First-principles data

With DFT (r2SCAN), we obtain for the V_Ga-Zn_Ga associate in ZB gallium(III) arsenide (remark: Zn_Ga–v_Ga can rearrange into a lower defect) an E(2-/3-) - E_VBM of 0.52 eV and an E(3-/4-) - E_VBM of 1.00 eV.
With DFT (r2SCAN), we obtain for orthorhombic Nb6Mo5Ga [Immm] an abs. cross section per particle volume (small sphere in water, 400–700 nm) of 10 μm²/μm³ and an abs. cross section per particle volume (small sphere in water, 700–1350 nm) of 3.1 μm²/μm³.
Calculations on orthorhombic Sn2PbSi5 [Cmm2] with DFT (LDA) yield an E_f of 0.19 eV atom⁻¹.
Calculations on monoclinic BaIn2Sn8 [C2/m] with DFT (r2SCAN) yield a mean Bader effective charge QB of Ba of 1.31 e, a mean Bader effective charge QB of In of 0.18 e and a mean Bader effective charge QB of Sn of -0.21 e.